Simulation summary

With PBEsol with the coupling to phonons, we obtain for Ba2Tl3Ga (Cm) a γ of 4.15 mJ/(mol K²). With PBEsol with the coupling to phonons, we obtain for Rh4Hg3Sn (Im-3m) a γ of 10.34 mJ/(mol K²). Calculations on L12 yttrium trialuminide with PBEsol with the coupling to phonons yield a γ of 3.50 mJ/(mol K²). Calculations on Ca2GaSn (Amm2) with PBEsol with the coupling to phonons yield a γ of 3.50 mJ/(mol K²). With PBEsol with the coupling to phonons, we obtain for TaNbB4 (P6/mmm) a γ of 7.95 mJ/(mol K²). Calculations on LaIrP (I41md) with PBEsol with the coupling to phonons yield a γ of 7.22 mJ/(mol K²). Calculations on Lu2CuSi3 (Imm2) with PBEsol with the coupling to phonons yield a γ of 5.02 mJ/(mol K²). Calculations on Ac2IrTl4In4 (P4/mmm) with PBEsol with the coupling to phonons yield a γ of 13.74 mJ/(mol K²). Calculations on SrPaN2 (P63/mmc) with PBEsol with the coupling to phonons yield a γ of 7.92 mJ/(mol K²). With PBEsol with the coupling to phonons, we obtain for LuRuCdH6 (F-43m) a γ of 31.59 mJ/(mol K²). Calculations on LaGeSi (I-4m2) with PBEsol with the coupling to phonons yield a γ of 6.47 mJ/(mol K²). Calculations on Mo2TcB2 (P4/mbm) with PBEsol with the coupling to phonons yield a γ of 16.82 mJ/(mol K²). Calculations on Sc3TcAl3Ge2 (P-62m) with PBEsol with the coupling to phonons yield a γ of 11.98 mJ/(mol K²). With PBEsol with the coupling to phonons, we obtain for LiSn (I213) a γ of 2.83 mJ/(mol K²). With PBEsol with the coupling to phonons, we obtain for Mo2PH (P63/mmc) a γ of 3.63 mJ/(mol K²). Calculations on Cu2SbS4 (P-3m1) with PBEsol with the coupling to phonons yield a γ of 9.38 mJ/(mol K²).